r2SCAN meta-GGA predicts that a-TaAlO$_{x}$ (Ta:Al = 76:24) (remark: a learned potential made the glass) has a DC dielectric constant of 15.534. r2SCAN meta-GGA predicts that a-Ge–Te–Se (18 at.% Ge, 12 at.% Te and 70 at.% Se) (remark: a learned potential made the glass) has a DC dielectric constant of 10.211. r2SCAN meta-GGA predicts that a-Sn$_{0.52}$Si$_{0.21}$W$_{0.2}$Ga$_{0.07}$O$_{x}$ (remark: a learned potential made the glass) has a DC dielectric constant of 10.568. r2SCAN meta-GGA predicts that a-Zn$_{0.56}$Ga$_{0.44}$O$_{x}$ (remark: a learned potential made the glass) has a DC dielectric constant of 12.4. r2SCAN meta-GGA predicts that a-TaZrO$_{x}$ (Ta:Zr = 82:18) (remark: a learned potential made the glass) has a DC dielectric constant of 18.7. r2SCAN meta-GGA predicts that a-Hf$_{0.46}$Al$_{0.3}$Si$_{0.24}$O$_{x}$ (remark: a learned potential made the glass) has a DC dielectric constant of 11.769. r2SCAN meta-GGA predicts that a-Al$_{0.45}$Ge$_{0.39}$B$_{0.16}$O$_{x}$ (remark: a learned potential made the glass) has a DC dielectric constant of 7.397. r2SCAN meta-GGA gives a-Si–Te (31 at.% Si and 69 at.% Te) (remark: a learned potential made the glass) a DC dielectric constant of 10.8.